First-principles data

According to r²SCAN, μ-Nb6Fe7 [R-3m] has a net magnetic moment per f.u. of 0.00 Bohr magnetons.

At the r2SCAN+rVV10 level, LaRhBi2 [P4/nmm] shows a magnetic moment per formula unit of 0.43 μB.

At the PBEsol+SOC level, Co6TiTa [I4mm] (remark: another spin order may be lower) shows a magnetic moment of 4.65 μB/formula unit.

According to r²SCAN, CoGa3O6 [P21/m] has a total magnetic moment of 0.00 μB/formula unit.

At the rev-vdW-DF2 level, Ac6GeTe5 [P-3m1] shows a total moment μ_tot of 0.00 μB per formula unit.

At the GGA-PBE level, Cr6LuSi6 [P6/mmm] shows a total magnetic moment of 0.00 μB per formula unit.

At the r2SCAN+U+rVV10 level, RbTiBr3 [P-1] shows a magnetic moment per formula unit of 0.00 μB.

According to r2SCANh, TiCa2O4 [P4_122] has a total spin moment of 0.00 μB/formula unit.